| Formula | Space group | Case | Theory | Remark | Result |
|---|---|---|---|---|---|
| C16H22N2O4S | P1 | at 4 GPa | r2SCAN+D3(BJ) | - | electron effective mass 0.72 m_e |
| TiCo2Be | R-3m | - | r²SCAN | - | calculated band gap 0.00 eV |
| Sc4ZrFe5 | P4/mmm | - | HSE | - | magnetic moment 0.93 μB/atom |
| Pr3GaSe2 | Immm | - | Boltzmann equation in r2SCAN | without scattering by electrons; metallic, and in good metals electrons carry most of the heat; the lattice part leaves out scattering by electrons, so may be too high | ratio of the best direction's lattice thermal conductivity to the worst's at 300 K by the Boltzmann equation in r2SCAN 1.46; lattice thermal conductivity in r2SCAN at 300 K in the worst direction 11.9 W/(m K); mean lattice thermal conductivity at 300 K by the Boltzmann equation in r2SCAN 14.22 W/(m K) |
| Ba6AuN3 | P2_1/m | - | r2SCAN+rVV10 | - | net spin moment (with spin-orbit coupling) 0.29 μB per formula unit |
| clinopyroxene ZnSiO3 | - | Zn antisite on the Si site | r2SCAN with HSE06 band edges | further charges may be stable | zero phonon line (electron capture at charge -1) 2.79 eV; relaxation energy (electron capture at charge -1) 0.97 eV; mean phonon energy (electron capture at charge -1) 57 meV; lower bound on the Huang Rhys factor (electron capture at charge -1) 17.0; classical barrier to nonradiative capture (electron capture at charge -1) 0.85 eV; emission peak if radiative (electron capture at charge -1) 1.82 eV |
| β-Ga0.5Al1.5O3/β-AlGa0.75In0.25O3 heterojunction on a (010) β-AlGaO3 substrate | - | - | a dielectric-dependent hybrid + spin-orbit coupling | - | electron barrier from the first layer into the second -0.948 eV; calculated first layer's gap 6.927 eV; calculated second layer's gap 5.922 eV |
| CeZrV2O6 | R3 | - | r2SCAN+U shifted to the HSE06 gap | - | calculated onset above band gap 0.03 eV; onset of direct absorption at 10 per μm 2.05 eV; efficiency of an ideal solar cell 0.5 μm thick by direct absorption 13.9 % |
| ScCoNiSn | F-43m | - | r²SCAN | - | reflectance (450 nm) 41 %; reflectance (550 nm) 51 %; reflectance (633 nm) 57 %; reflectance (650 nm) 58 % |
| CeYS3 | Pnma | - | r²SCAN | - | energy above hull 5 meV/atom; cohesive energy 5.81 eV/atom; density 4.70 g/cm³ |
| Ta3Nb2Fe2 | I4/mmm | - | r²SCAN | - | states at the Fermi level 0.67 per eV per atom |
| glassy (SiO2)0.79(CaO)0.21 | - | - | r2SCAN+rVV10 | a learned potential made the glass | harmonic heat capacity (100 K) 0.277 J/(g K); harmonic heat capacity (150 K) 0.427 J/(g K); harmonic heat capacity (200 K) 0.549 J/(g K); harmonic heat capacity (250 K) 0.650 J/(g K); harmonic heat capacity (300 K) 0.733 J/(g K); harmonic heat capacity (400 K) 0.857 J/(g K) |